DFT results

- Lu (P63/mmc, No. 194): DFT-PBE (remark: without LO-TO splitting) highest Γ-point phonon frequency 121 1/cm
- RbS3Cl (R3m, No. 160): DFT-PBEsol (remark: without LO-TO splitting) highest Γ-point phonon frequency 527 1/cm